EuCdGeS4 (Ama2): calculated and measured properties

Band gap. Calculations give 0.23 eV with PBE+D3, 0.27 eV with r²SCAN, 2.23 eV with B3LYP, on the r2SCAN structure, 7.18 eV with LC-ωPBE, on the r2SCAN structure, 2.75 eV with HISS, on the r2SCAN structure, 5.17 eV with CAM-B3LYP, on the r2SCAN structure, 0.19 eV with LDA, 3.02 eV with PBE0, 2.28 eV with HSE, 0.22 eV with BLYP, 0.24 eV with GGA-PBE, 2.11 eV with HSE06, on the r2SCAN structure, 2.05 eV with HSE06+D3 and 0.20 eV with GGA-PBEsol. Measurements give 2.5 eV (orthorhombic).